First-principles data

At the PET-OMat-S (machine-learned potential) level, PdNi12Ag3 (P4/mmm) shows a formation enthalpy of 0.18 eV atom⁻¹.
According to MACE-MPA-0 (machine-learned potential), Ti3ZrC4 (Cmmm) has a formation enthalpy of -0.82 eV atom⁻¹.
According to r2SCAN+D3(BJ)-ATM, ordered ZnS0.8Te0.2 (R3m, #160) has a formation enthalpy of -0.88 eV atom⁻¹.
At the r2SCAN level, Al2MoC2 (P-6m2, #187) shows a formation enthalpy of 0.10 eV atom⁻¹.
At the r2SCAN+U level, monoclinic W18O49 shows a formation enthalpy of -2.17 eV atom⁻¹. In the lab, it shows a formation enthalpy of -13800 kJ/mol (monoclinic).
At the LAK level, ordered NaGaSe1.5Te0.5 (C2, #5) (remark: doubtful: it includes the strain energy of another functional's geometry) shows a formation enthalpy of -0.94 eV atom⁻¹.
According to r2SCAN+D3(BJ)-ATM, BaSbBiO6 (P312) has a formation enthalpy of -1.81 eV atom⁻¹.
According to r2SCAN, TiPtSi (Pnma, #62) has a formation enthalpy of -1.07 eV atom⁻¹.
At the r2SCAN+rVV10 level, PaSnCl6 (R-3, #148) shows a formation enthalpy of -1.85 eV atom⁻¹.
At the r2SCAN level, zuktamrurite (FeP2) shows a formation enthalpy of -0.43 eV atom⁻¹. In experiments on FeP2 (Pnnm), the formation enthalpy is -221 kJ/mol (298 K, relative to white phosphorus).
At the HSE06+D3 level, ZnSe (Fm-3m) shows a formation enthalpy of -0.58 eV atom⁻¹. As measured, ZnSe (stilleite, F-43m) has a formation enthalpy of -0.845 eV/atom.
At the PBEsol level, Cs2NaSmCl6 (Fm-3m, #225) shows a formation enthalpy of -2.07 eV atom⁻¹.
According to r2SCAN+rVV10, Eu11Zn6As12 (C2/m, #12) has a formation enthalpy of -1.15 eV atom⁻¹.
According to PBEsol, Ir2NiSi6 (P-3m1, #164) has a formation enthalpy of -0.53 eV atom⁻¹.
According to HSE06, ZnLa2 (Cmcm, #63) has a formation enthalpy of -0.23 eV atom⁻¹.
According to HSE06, low-temperature orthorhombic NaCN (Pmmn) has a formation enthalpy of -0.23 eV atom⁻¹. Experiment gives NaCN (cubic, Fm-3m) a formation enthalpy of -90 kJ/mol (298 K).
According to r2SCAN+U, Na2CuFeO4 (P2/m, #10) has a formation enthalpy of -1.44 eV atom⁻¹.
At the r2SCAN+rVV10 level, Al(SH)S (Cmc21, #36) shows a formation enthalpy of -0.84 eV atom⁻¹.
At the r2SCAN level, Y5Fe2Ag2 (Cmce) shows a formation enthalpy of -0.04 eV atom⁻¹.
At the r2SCAN+rVV10 level, C15H17N5O2 (P-1, #2) shows a formation enthalpy of -0.12 eV atom⁻¹.
According to r2SCAN, ordered YGa0.5Al0.5 (P21/m, #11) has a formation enthalpy of -0.62 eV atom⁻¹.
According to r2SCAN+rVV10, Cd4SbPI2 (Pc, #7) has a formation enthalpy of -0.31 eV atom⁻¹.
At the MS-PBEl level, RuNiF6 (R-3) shows a formation enthalpy of -1.71 eV atom⁻¹.
According to vdW-DF, ordered SrCo3Al0.5Ga1.5 (P-6m2, #187) (remark: doubtful: it includes the strain energy of another functional's geometry) has a formation enthalpy of -0.14 eV atom⁻¹.
At the r2SCAN+D3(BJ) level, Mg3Zn4Te7 (R3m, #160) (remark: doubtful: it includes the strain energy of another functional's geometry) shows a formation enthalpy of -0.73 eV atom⁻¹.
According to r2SCANh, NaTlRhMo2O3(PO4)3 (P21/m, #11) has a formation enthalpy of -2.05 eV atom⁻¹.
According to PET-OMat-S+D3(BJ) (machine-learned potential), ordered CdS0.4Se0.6 (R3m, #160) has a formation enthalpy of -0.60 eV atom⁻¹.
At the HSE06 level, AgZn2InTe4 (I-4, #82) shows a formation enthalpy of -0.51 eV atom⁻¹.
According to r2SCAN, La3Rh2Ir (C2/m, #12) has a formation enthalpy of -0.81 eV atom⁻¹.
According to PBEsol, TaWRu3 (Cmcm, #63) has a formation enthalpy of 0.01 eV atom⁻¹.
According to r2SCAN+U, Na3WF8 (C2/c, #15) has a formation enthalpy of -2.99 eV atom⁻¹.
According to r2SCAN, Sc3Ga5 (Cmcm, #63) has a formation enthalpy of -0.65 eV atom⁻¹.